DFT results

palladium by GFN1-xTB (tight binding) → unit-cell volume (4 atoms) 63.27 Å³
TaRu2Fe [Fm-3m] by vdW-DF2 → volume of the conventional unit cell (Z = 4) 251.0 Å³, volume per atom 15.69 Å³
Ti2NiP [P2_1/m] by r2SCAN → conventional cell volume (Z = 2) 111.0 Å³
Pr2CuO4 [I4/mmm] by PET-OMat-S (machine-learned potential) → volume of the unit cell (Z = 2) 199.1 Å³